Calculated properties

r²SCAN predicts that tetragonal In$_4$Ti$_2$Zr (#139) has an absorption of a small sphere in water (400 to 700 nm) of 14 μm²/μm³ and an absorption of a small sphere in water (700 to 1350 nm) of 5.7 μm²/μm³.

r²SCAN+rVV10 predicts that tetragonal Sb$_3$O$_2$S$_3$ (#139) has a calculated band gap of 0.00 eV.

r²SCAN predicts that cubic NiSeS (#198) has a net moment of 0.00 μB/atom.

HSE predicts that the N$_\text{O}$–In$_\text{Ga}$ center in β-Ga$_2$O$_3$ (#12) (remark: In_Ga–N_O(+4) can rearrange into a lower defect; In_Ga–N_O(+4) has rearranged away from the named sites; In_Ga–N_O(+4) may not be converged; the host may rearrange around In_Ga–N_O(+4)) has a transition level above valence band (+4/+1) of 0.54 eV and a transition level below conduction band (+4/+1) of 3.64 eV.

r²SCAN predicts that tetragonal SnAu$_2$BaSi (#129) has an absorption of a small sphere in water (400 to 700 nm) of 19 μm²/μm³ and an absorption of a small sphere in water (700 to 1350 nm) of 8.0 μm²/μm³.

r²SCAN gives tetragonal Al$_2$Co$_3$Si (#123) a states at the Fermi level of 0.34 per eV per atom.

r²SCAN gives the (110) surface of MgIr4 (I4/m) (4.3 Å film) a density of states within about 0.2 eV of the Fermi level of 0.932 states/eV per atom.

SevenNet-0 (machine-learned potential) gives the (0001) surface of hexagonal Fe$_3$Si (#194) (4.1 Å film) a surface energy of 1.76 J/m2.

PBEsol+DMFT predicts that orthorhombic Co$_5$Ir$_3$ (#25) has a largest lasting moment of a d shell in the paramagnet of 0.918 μB, a largest instantaneous moment of a d shell of 1.670 μB and a mass enhancement of the quasiparticles of 1.842.

r²SCAN+rVV10 gives monoclinic CuC$_3$N$_4$H$_5$S (#14) an energy of formation of 0.04 eV/atom.

r²SCAN gives orthorhombic WNd$_2$O$_6$ (#19) a field gradient Vzz (W) of 13.6 ×10²¹ V/m² and a field gradient's asymmetry (W) of 0.66.

r²SCAN+rVV10 with HSE06 band edges predicts that a ferroelectric orthorhombic HfO$_2$(210)/trigonal SiO$_2$(10$\bar{1}$0) stack has a valence offset (film less substrate) of 0.748 eV and a conduction offset (film less substrate) of -1.08 eV.

vdW-DF gives the (110) surface of MnFe2PdNi2 (P4mm) (7.4 Å film) a work function of 4.17 eV.

r²SCAN+rVV10 gives hexagonal CeLaH$_2$I$_4$ (#187) a magnetisation of 0.049 T.

r²SCAN+rVV10 gives BaAuP (Cmcm) an energy of formation of -0.99 eV/atom.

HSE06 + spin-orbit coupling predicts that conduction electrons in tetragonal Zn$_2$GeSiAs$_4$ (#121) has a highest power factor over relaxation time (300 K) of 3.6 ×10¹⁰ W/(m K² s), a highest power factor over relaxation time (600 K) of 12 ×10¹⁰ W/(m K² s) and a highest power factor over relaxation time (900 K) of 30 ×10¹⁰ W/(m K² s).

r²SCAN gives hexagonal Ir$_3$Fe (#194) an electrons per atom (filled shells, Fe 3d) of 6.5, a band centre from the Fermi level (filled shells, Fe 3d) of -3.51 eV, an electrons per atom (filled shells, Ir 5d) of 7.9 and a band centre from the Fermi level (filled shells, Ir 5d) of -3.67 eV.

r²SCAN shifted to the HSE06 gap predicts that triclinic TlBF$_5$ (#2) has a refractive index at 589 nm (at 30° from b) of 1.49, a refractive index at 589 nm (at 4° from a) of 1.52 and a refractive index at 589 nm (at 59° from c) of 1.61.

r²SCAN predicts that tetragonal RhFeCoS$_4$ (#91) has a resistivity times mean free path along worst axis of 743 ×10⁻¹⁶ Ω m² and a spin polarisation of current of 90 %.

r²SCAN shifted to the HSE06 gap gives hexagonal La$_3$TcO$_9$B (#173) a refractive index at 589 nm (across c) of 2.17 and a refractive index at 589 nm (along c) of 2.28.

GGA-PBEsol gives cubic BiZnBaNa (#216) an energy of formation of -0.40 eV/atom.

r²SCAN gives monoclinic Ga$_2$MnSe$_2$S$_2$ (#5) a field gradient Vzz (Mn) of -2.39 ×10²¹ V/m², a field gradient's asymmetry (Mn) of 0.48, a quadrupole coupling size (Mn) of 19.1 MHz, a highest NQR line (Mn) of 5.50 MHz, a field gradient Vzz (Se) of -20.5 ×10²¹ V/m² and a field gradient's asymmetry (Se) of 0.71.

r²SCAN+rVV10 gives rhombohedral Ga$_2$O$_3$(0001) on a rhombohedral ZnGeO$_3$(0001) substrate a work of separation of 2.09 J/m², a shortest distance across of 2.14 Å and an interface dipole of 0.608 eV.

r²SCAN gives the Li$_\text{Al}$–Ga$_\text{Al}$ center in 2H-AlN a binding energy (positive if they attract) (Ga_Al(0) + Li_Al(+1) → Ga_Al–Li_Al(+1)) of 0.02 eV, a binding energy (positive if they attract) (Ga_Al(0) + Li_Al(0) → Ga_Al–Li_Al(0)) of 0.05 eV, a binding energy (positive if they attract) (Ga_Al(0) + Li_Al(-1) → Ga_Al–Li_Al(-1)) of 0.00 eV and a binding energy (positive if they attract) (Ga_Al(0) + Li_Al(-2) → Ga_Al–Li_Al(-2)) of -0.01 eV.